Simulation summary

AuPt2Sc3(100) slab in P4/mmm, outermost layer half a layer of Pt2Au, subsurface 3 Sc by r2SCAN -> vertical relaxation of surface platinum (negative towards the centre of the slab) -0.26 Å, vertical relaxation of surface gold (negative towards the centre of the slab) -0.16 Å
Ga3IrRh2(103) slab in P4/mmm, outermost layer Ga3IrRh2, subsurface Ga3IrRh2 by r2SCAN -> vertical relaxation of surface gallium (negative towards the centre of the slab) 0.17 Å, vertical relaxation of surface rhodium (negative towards the centre of the slab) -0.11 Å, vertical relaxation of surface iridium (negative towards the centre of the slab) -0.14 Å
LaRu2Si2 in I4/mmm, (103) surface, ending in Ru over Si by r2SCAN -> vertical relaxation of surface ruthenium (negative towards the centre of the slab) -0.18 Å
hcp nickel(10-10) slab, outermost layer Ni, subsurface Ni by r2SCAN -> vertical relaxation of surface nickel (negative towards the centre of the slab) -0.09 Å